First-principles data

Compound & Symmetry & Functional & Result \\
\hline
ordered In$_{0.2}$Ga$_{0.8}$P$_{0.4}$Sb$_{0.6}$ & R3m, no. 160 & r2SCAN & unit cell volume (hexagonal axes) 793.4 Å³; number of atoms in the cell 30; volume per atom 26.45 Å³ \\
SnMoBa$_2$As$_4$ & P2$_1$/c, no. 14 & r2SCAN & volume of the conventional unit cell (64 atoms) 1893 Å³ \\
Y2Sc3AgSe8 & R3m & BEEF-vdW & unit cell volume (hexagonal axes, Z = 3) 1166 Å³ \\
NiCr$_3$B$_6$ & Amm2, no. 38 & r2SCAN & unit-cell volume (Z = 2) 159.6 Å³ \\
NbZr$_3$N$_4$ & Pm$\bar{3}$m, no. 221 & PBEsol & volume of the unit cell 91.65 Å³; number of atoms in the cell 8 \\
Ir$_2$NbAlCa & I$\bar{4}$m2, no. 119 & r²SCAN-L & unit cell volume 194.0 Å³; number of formula units Z 2 \\
antiperovskite SnSr$_3$O & Pm$\bar{3}$m, no. 221 & HSE06 & conventional cell volume 136.3 Å³; number of atoms in the cell 5 \\
Hf3Ta4Mo4Re & R3m & r2SCAN & unit cell volume (hexagonal axes) 656.6 Å³; number of formula units Z 3 \\
pilsenite (Bi$_4$Te$_3$) & R$\bar{3}$m, no. 166 & PBE & unit-cell volume (hexagonal axes, Z = 3) 750.8 Å³; volume per atom 35.75 Å³ \\
GaNiTi & P6$_3$/mmc, no. 194 & r2SCAN & cell volume V 164.2 Å³; number of formula units Z 4 \\
HgNa$_2$Te$_2$ & P2$_1$/m, no. 11 & PBEsol & conventional cell volume 275.5 Å³; number of atoms in the cell 10; volume per atom 27.55 Å³ \\
Li2Mo2N3S & P3m1 & r²SCAN+rVV10 & conventional cell volume (Z = 1) 85.60 Å³; volume per atom 10.70 Å³ \\
HfZrNi4Si4 & Cmmm & r2SCAN & unit-cell volume 268.8 Å³; number of atoms in the cell 20 \\
orthorhombic Ni$_3$Sb & - & PET-OMat-S (machine-learned potential) & unit-cell volume 102.9 Å³; number of atoms in the cell 8 \\
CuAl2-type In$_2$Ag & - & r2SCAN & cell volume (Z = 4) 269.3 Å³; volume per atom 22.44 Å³ \\
Al$_4$Y$_5$La & P4/mmm, no. 123 & PET-OMat-S (machine-learned potential) & volume of the conventional unit cell 258.2 Å³; number of atoms in the cell 10 \\
Pb$_2$Ge$_8$Se$_3$STe$_6$ & Cm, no. 8 & PET-OMAD-S (machine-learned potential) & unit-cell volume 1022 Å³; number of formula units Z 2 \\
RhNaRb$_2$I$_4$Br$_2$ & C2/m, no. 12 & r2SCAN & unit cell volume (Z = 2) 769.6 Å³ \\
W2B & Pnma & PBE & unit-cell volume (Z = 4) 151.4 Å³ \\
Ta$_2$AgLiO$_6$ & R3, no. 146 & PBE & unit cell volume (hexagonal axes) 356.2 Å³; number of atoms in the cell 30 \\
Al$_2$TiN$_3$ & Pmmn, no. 59 & PBEsol & unit cell volume 104.5 Å³; number of formula units Z 2; volume per atom 8.711 Å³ \\
TiP & Fm$\bar{3}$m, no. 225 & HSE06 & volume of the conventional unit cell 120.5 Å³; number of formula units Z 4 \\
GaSn2TaO6 & R3 & r²SCAN+rVV10 & unit-cell volume (hexagonal axes) 469.8 Å³; number of atoms in the cell 30 \\
LaZnSi & I41md & r²SCAN+SOC & conventional cell volume 269.8 Å³; number of atoms in the cell 12; volume per atom 22.48 Å³ \\
CaNiPuS3 & Cmcm & r2SCAN & conventional cell volume (24 atoms) 489.6 Å³; volume per atom 20.40 Å³ \\
NiPt2B3 & C2/m & PET-OMat-S (machine-learned potential) & unit cell volume (24 atoms) 261.3 Å³ \\
PtCo$_2$Fe$_3$ & P$\bar{3}$m1, no. 164 & r2SCAN & unit cell volume 74.61 Å³; number of formula units Z 1 \\
PtCuLa$_2$O$_6$ & P2$_1$/c, no. 14 & r²SCAN+U & unit cell volume (20 atoms) 252.8 Å³ \\
SnSi$_4$C$_3$Ge$_2$ & P3m1, no. 156 & PBEsol & unit-cell volume (Z = 1) 153.2 Å³; volume per atom 15.32 Å³ \\
Co$_2$OCl$_2$ & Fddd, no. 70 & r²SCAN+U+rVV10 & unit cell volume 642.0 Å³; number of formula units Z 8; volume per atom 16.05 Å³ \\
TaRuNiSi3 & Cm & PBEsol & conventional cell volume (12 atoms) 179.3 Å³; volume per atom 14.94 Å³ \\
HgCuSeI & Pna2$_1$, no. 33 & HSE06+D3 & cell volume (Z = 4) 430.6 Å³; volume per atom 26.91 Å³ \\